- Bi<sub>4</sub>Cu<sub>3</sub>La<sub>3</sub> (space group I-43d): r²SCAN, of the electrons alone, at long wavelengths double refraction 0.000, optical refractive index 5.042
- Na2MgSnS4 (space group C2): r²SCAN, of the electrons alone, at long wavelengths double refraction 0.084, optical refractive index 2.116